First-principles data

* YSc₂InAs₄ (I4/mmm): PBE unit cell volume 366.3 Å³, number of formula units Z 2
* silicon carbide (P4̄m2): optPBE-vdW unit cell volume 86.74 Å³, number of formula units Z 4
* cesium auride (P6₃/mmc): r2SCAN unit cell volume (Z = 2) 161.7 Å³
* LiCuNpSe₃ (Cmcm): r2SCAN unit cell volume 550.6 Å³, number of formula units Z 4, volume per atom 22.94 Å³
* ZrTe₄ (P4/mcc): HSE06 unit cell volume (10 atoms) 318.4 Å³, volume per atom 31.84 Å³
* silicon ditelluride (I4̄2d): r2SCAN unit cell volume 415.0 Å³, number of formula units Z 4
* BaYNO (Pca21): PBEsol conventional cell volume 326.1 Å³, number of formula units Z 4, volume per atom 20.38 Å³
* TeSe (P1): HSE06+D3 conventional cell volume 189.0 Å³, number of atoms in the cell 6
* Cd₃IrO₆ (R3̄): r2SCAN volume of the conventional unit cell (hexagonal axes, Z = 6) 775.2 Å³
* fcc nickel: PW91 unit cell volume 43.64 Å³, number of atoms in the cell 4
* Zr2Te5 (P21/m): r2SCAN+rVV10 volume of the conventional unit cell 861.0 Å³, number of formula units Z 4, volume per atom 30.75 Å³
* Sc₂AlN₃ (P3̄m1): PBEsol unit-cell volume (Z = 1) 61.22 Å³
* MgZnSe₂ (Pmn2₁): PET-OMat-S (machine-learned potential) unit cell volume (8 atoms) 202.2 Å³
* NaHoTi₂O₆ (Pm): r2SCAN unit cell volume 218.4 Å³, number of formula units Z 2, volume per atom 10.92 Å³
* hafnium tritelluride (P2₁/m): rVV10 unit-cell volume (Z = 2) 242.1 Å³
* SnTa₂Se₄ (R3m): PBE cell volume V (hexagonal axes) 501.7 Å³, number of atoms in the cell 21
* Mg₄Ti₃VN₈ (R3̄m): PBEsol unit cell volume (hexagonal axes) 455.5 Å³, number of formula units Z 3
* Ho₂CN₂O₂ (P3̄m1): r2SCAN unit-cell volume (7 atoms) 96.66 Å³
* NbMoN₂ (P6₃/mmc): MACE-MPA-0 (machine-learned potential) conventional cell volume (Z = 2) 84.04 Å³
* TiMn₂Al₅ (I4/mmm): r2SCAN unit-cell volume (16 atoms) 232.6 Å³, volume per atom 14.54 Å³
* Ca₃MgO₄ (P4/mmm): rigid-ion Morse (force field) conventional cell volume (8 atoms) 102.3 Å³
* Ru7Co (Im-3m): PBEsol (remark: doubtful) unit-cell volume 214.4 Å³, number of formula units Z 2
* orthorhombic dicobalt silicide: PBEsol unit cell volume (Z = 4) 123.0 Å³, volume per atom 10.25 Å³
* Ti₉Zn₃CN₂ (P3̄m1): PBEsol unit cell volume (Z = 1) 203.7 Å³